Simulation summary

PET-OMat-S (machine-learned potential) gives Sn3Ge5 (P-43m) a conventional cell volume of 227.8 Å³ and a number of atoms in the cell of 8.
DFT (r2SCAN) gives SrZnS₂ (C2/c) a unit cell volume of 1518 Å³, a number of formula units Z of 16 and a volume per atom of 23.72 Å³.
r2SCAN+rVV10 predicts that GeI₂ (Fddd) has a unit cell volume (Z = 24) of 2568 Å³ and a volume per atom of 35.67 Å³.
DFT (PBE) gives CoPtNi (P3m1) a volume of the conventional unit cell of 38.56 Å³ and a number of formula units Z of 1.
DFT (r2SCAN) predicts that Cd2Sb2O7 (P21) has a unit cell volume (44 atoms) of 554.0 Å³.
DFT (PBEsol) predicts that LaScAg₂Cd₂P₄ (P3m1) has a unit cell volume (Z = 2) of 403.0 Å³.
DFT (r2SCAN) gives Na₂O₂ (I4₁/acd) a cell volume V (32 atoms) of 417.0 Å³.
DFT (PBEsol) gives Ti₇Te (Fm3̄m) a cell volume of 538.6 Å³ and a number of formula units Z of 4.
DFT (PBEsol) gives Pb4SnSTe4 (Cm) a volume of the unit cell (20 atoms) of 624.7 Å³.
DFT (r2SCAN) predicts that Ba₅Sb (C2/m) has a volume of the conventional unit cell of 693.2 Å³ and a number of formula units Z of 2.
DFT (PBE) gives SrCo₂As₂ (I4/mmm) a unit cell volume of 182.9 Å³ and a number of atoms in the cell of 10.
PBE+D3(BJ) predicts that zinc-blende ZnS (F4̄3m) has a conventional cell volume (Z = 4) of 155.5 Å³ and a volume per atom of 19.44 Å³.